Simulation summary

Crystal & Symmetry & Theory & Result \\
\hline
tetragonal Y$_{5}$MgAl$_{4}$ & P4/mmm, no. 123 & r2SCAN meta-GGA & C$_{abs}$/V of a small sphere in water (400–700 nm) 14 μm²/μm³; C$_{abs}$/V of a small sphere in water (700–1350 nm) 3.1 μm²/μm³ \\
tetragonal Li$_{2}$Mn$_{2}$As$_{2}$H & I4/mmm, no. 139 & r2SCAN meta-GGA & interband contribution to ε$_{2}$ at 0.5 eV 11; interband contribution to ε$_{2}$ at 0.75 eV 8.6; interband contribution to ε$_{2}$ at 1 eV 10; interband contribution to ε$_{2}$ at 1.25 eV 13; interband contribution to ε$_{2}$ at 1.5 eV 11; interband contribution to ε$_{2}$ at 2 eV 7.2 \\